Q: What does DFT (r2SCAN) give for ZrTaIr₂ (No. 38)?
A: The N(EF) with SOC is 0.57 per eV per atom and the spin-orbit-corrected cohesive energy E_coh is 7.26 eV atom⁻¹.